First-principles data

We ran GGA-PBEsol on CuAu-ordered GaInSb₂ (P4̄m2, no. 115) and found that its volume of the conventional unit cell is 125.5 Å³ and its number of formula units Z is 1.
We ran r²SCAN+rVV10 on HgCs₂SiTe₄ (C2/c, no. 15) and found that its cell volume V (Z = 8) is 2588 Å³.
We ran GGA-PBEsol on lead sesquioxide (Pb₂O₃) (P2₁/c, no. 14) and found that its unit cell volume is 308.6 Å³ and its number of atoms in the cell is 20.
We ran r²SCAN on Ga₆InSr₁₂ (Im3̄, no. 204) and found that its unit-cell volume is 1414 Å³, its number of formula units Z is 2 and its volume per atom is 37.20 Å³.
We ran r²SCAN+rVV10 on B2 rubidium iodide and found that its volume of the unit cell (2 atoms) is 83.34 Å³.
When Cu2In2S3Se (C2) is calculated with vdW-DF-C09, the unit cell volume is 352.2 Å³ and the number of formula units Z is 2.
When ZnHg₃CdTe₅ (R3m, no. 160) is calculated with PET-OMat-S (machine-learned potential), the cell volume (hexagonal axes) is 1060 Å³ and the number of atoms in the cell is 30.
We ran r²SCAN+rVV10 on Au₂K₄O (I4/mmm, no. 139) and found that its conventional cell volume is 431.8 Å³, its number of atoms in the cell is 14 and its volume per atom is 30.84 Å³.
When Cu₂CaAsSb (P3m1, no. 156) is calculated with r²SCAN, the unit-cell volume (Z = 1) is 105.9 Å³.
When In₂CdSiO₆ (P6̄m2, no. 187) is calculated with GGA-PBEsol, the volume of the conventional unit cell is 127.3 Å³ and the number of atoms in the cell is 10.
When SnZrBa₂O₆ (P4/mmm, no. 123) is calculated with GGA-PBEsol, the unit cell volume is 144.3 Å³ and the number of atoms in the cell is 10.
We ran r²SCAN on silver indium selenide (AgInSe₂) (R3m, no. 160) and found that its cell volume V (hexagonal axes, Z = 3) is 339.7 Å³ and its volume per atom is 28.31 Å³.
We ran PET-MAD-S 1.6 (machine-learned potential) on Nb₂S₅ (I4/mmm, no. 139) and found that its conventional cell volume (Z = 2) is 480.3 Å³.
We ran rVV10 on ordered GaSe₀.₇₅S₀.₂₅ (Cm, no. 8) and found that its unit cell volume is 396.9 Å³ and its number of atoms in the cell is 16.
We ran MACE-MPA-0 (machine-learned potential) on Nb₂TaCN₂ (Imm2, no. 44) and found that its unit cell volume is 135.1 Å³, its number of atoms in the cell is 12 and its volume per atom is 11.25 Å³.
We ran MS2 on GaInN₂ (R3m, no. 160) and found that its volume of the unit cell (hexagonal axes) is 160.9 Å³ and its number of formula units Z is 3.
We ran GGA-PBEsol on W₄InScCu₂O₁₆ (C2, no. 5) and found that its conventional cell volume (48 atoms) is 547.2 Å³ and its volume per atom is 11.40 Å³.
When sodium arsenide (Na₃As) (P6₃cm, no. 185) is calculated with HSE, the unit cell volume (Z = 6) is 596.9 Å³.
When SnHfSr₂O₆ (P4/mmm, no. 123) is calculated with MACE-MPA-0+D3(BJ) (machine-learned potential), the volume of the conventional unit cell is 137.5 Å³, the number of formula units Z is 1 and the volume per atom is 13.75 Å³.
When RuK₂SbO₆ (R3̄, no. 148) is calculated with r²SCAN, the conventional cell volume (hexagonal axes) is 898.2 Å³ and the number of formula units Z is 6.
We ran r²SCAN on BaYMg4 (F-43m) and found that its volume of the conventional unit cell is 706.8 Å³, its number of formula units Z is 4 and its volume per atom is 29.45 Å³.
We ran r²SCAN+rVV10 on VMoS4 (P-6m2) and found that its unit cell volume (Z = 1) is 107.2 Å³.
We ran vdW-DF2 on BiRbS₂ (R3m, no. 160) and found that its conventional cell volume (hexagonal axes) is 375.3 Å³ and its number of atoms in the cell is 12.
When Tm₂GeO₅ (C2/c, no. 15) is calculated with HSE, the conventional cell volume (64 atoms) is 876.8 Å³.